Simulation summary

HSE06 gives Au2ZnSnSeTe3 (Cm) a formation energy of -0.25 eV atom⁻¹.
r2SCAN predicts that Zn3Pt12Fe (P4/mmm, tetragonal) has a log-log slope of magnetic moment versus volume of 0.72 and a B of 238 GPa.
r2SCAN gives ordered ZnGa1.5Al3.5 (P2/m, monoclinic) an energy width ΔE of the hyperbolic window of 0.00 eV and a mean imaginary part of the interband dielectric function from 800 to 2500 nm of 125.
r2SCAN+U predicts that Mg14FeVO16 (Pmmm) has an iron electric field gradient (Vzz) of 18.1 ×10²¹ V/m², an asymmetry parameter of the electric field gradient at Fe of 0.17, a vanadium electric field gradient (Vzz) of -0.69 ×10²¹ V/m², an asymmetry parameter of the electric field gradient at V of 0.08, a modulus of the vanadium nuclear quadrupole coupling e²Qq/h of 0.862 MHz and a highest pure quadrupole resonance frequency of vanadium of 0.185 MHz.